compound, space group, functional, remark, result
tetragonal PtCu₃, No. 139, DFT (PBEsol), -, unit cell volume 197.5 Å³; number of atoms in the cell 16
orthorhombic Zr₂VRh₃, No. 71, PET-OMat-S (machine-learned potential), -, unit cell volume 203.4 Å³; number of atoms in the cell 12; volume per atom 16.95 Å³
trigonal TiSi₂S₆, No. 162, MACE-MPA-0 (machine-learned potential), -, unit cell volume (Z = 1) 158.1 Å³
orthorhombic scandium disilicide (ScSi₂), No. 63, r2SCAN meta-GGA, -, unit cell volume 202.0 Å³; number of atoms in the cell 12
HfPd2P2, P-3m1, AM05, -, unit cell volume (Z = 1) 79.40 Å³; volume per atom 15.88 Å³
cubic Ca₆HfS₈, No. 225, r2SCAN meta-GGA, -, unit cell volume (Z = 4) 1443 Å³; volume per atom 24.05 Å³
tetragonal Mg₄FeSTe₄, No. 82, PET-OMat-S (machine-learned potential), -, unit cell volume 614.5 Å³; number of atoms in the cell 20
orthorhombic Mg₃HgSe₂Te₂, No. 47, MS2, -, unit cell volume 191.8 Å³; number of formula units Z 1
trigonal Sc₂HfN₃, No. 164, r2SCAN+SOC, -, unit cell volume 68.56 Å³; number of formula units Z 1; volume per atom 11.43 Å³
TiNiGe4, F222, r2SCAN meta-GGA, -, unit cell volume 377.1 Å³; number of atoms in the cell 24
monoclinic V₂Mn₂C₃, No. 12, r2SCAN meta-GGA, -, unit cell volume 139.8 Å³; number of atoms in the cell 14
tetragonal BaYBi, No. 139, GAM, -, unit cell volume (Z = 4) 485.1 Å³; volume per atom 40.42 Å³
Y2Cr2S5, Pca21, r2SCAN+rVV10, -, unit cell volume 715.0 Å³; number of formula units Z 4
MgMn7S4Se4, P3m1, r2SCAN meta-GGA, not the ground state, unit cell volume (Z = 1) 386.8 Å³
tetragonal Pb₂FeGe₂O₇, No. 113, PBE+U, -, unit cell volume 390.7 Å³; number of formula units Z 2
rhombohedral Ni₄Al₃Ge, No. 146, r2SCAN meta-GGA, -, unit cell volume (hexagonal axes) 289.4 Å³; number of formula units Z 3